Computed values

* ordered CuGeAs₀.₅P₁.₅ (space group C2, monoclinic), absolute temperature 600 K: r2SCAN (remark: metallic, and in good metals electrons carry most of the heat; the lattice part leaves out scattering by electrons, so may be too high) lattice contribution to the thermal conductivity parallel to a 7.7 W/(m·K), lattice contribution to the b-axis thermal conductivity 5.8 W/(m·K), phonon thermal conductivity parallel to c 7.4 W/(m·K)